{"formula": "Pd6Ge2Si", "sg": "P-6", "xc": "PET-OMAD-S (machine-learned potential)", "C44 [GPa]": 72.94}
{"formula": "scheelite strontium tungsten oxide", "xc": "PBEsol", "C44 [GPa]": 30.97, "highest phonon frequency at q = 0 for the cell used in the calculation [cm-1]": 912.1, "Poisson's ratio (Voigt–Reuss–Hill average)": 0.307, "longitudinal sound speed in the polycrystalline material [km s⁻¹]": 4.218, "polycrystalline shear wave velocity [km s⁻¹]": 2.227, "θD from the mean sound velocity [K]": 304.1}
{"formula": "tetragonal ordered RuGe0.5Si0.5", "sg": "P4/mmm, #123", "xc": "PBEsol", "C44 [GPa]": 73.87, "Drude ħω_p (rms average over x, y and z) [eV]": 5.873, "basal-plane Drude plasma energy ħω_p [eV]": 6.140, "ωp ∥ c [eV]": 5.297, "direction-averaged ρλ [10⁻¹⁶ Ω m²]": 15.31, "basal-plane ρλ [10⁻¹⁶ Ω m²]": 14.29}
{"formula": "tetragonal MgZn2SeTe2", "sg": "I-4m2, #119", "xc": "PET-OMat-S+D3(BJ) (machine-learned potential)", "C44 [GPa]": 22.38, "Poisson's ratio (Voigt–Reuss–Hill average)": 0.329, "longitudinal sound speed in the polycrystalline material [km s⁻¹]": 3.842, "polycrystalline shear wave velocity [km s⁻¹]": 1.940, "θD from the mean sound velocity [K]": 213.9}
{"formula": "SnGeO4", "sg": "I41/a", "xc": "PET-OMAD-S (machine-learned potential)", "C44 [GPa]": 32.74, "Poisson's ratio (Voigt–Reuss–Hill average)": 0.371, "longitudinal sound speed in the polycrystalline material [km s⁻¹]": 6.157, "polycrystalline shear wave velocity [km s⁻¹]": 2.785, "θD from the mean sound velocity [K]": 428.7}
{"formula": "rhombohedral Sr2PBr", "sg": "R-3m, #166", "xc": "PET-MAD-S 1.6 (machine-learned potential)", "C44 [GPa]": 20.08, "Poisson's ratio (Voigt–Reuss–Hill average)": 0.246, "longitudinal sound speed in the polycrystalline material [km s⁻¹]": 3.997, "polycrystalline shear wave velocity [km s⁻¹]": 2.319, "θD from the mean sound velocity [K]": 241.8}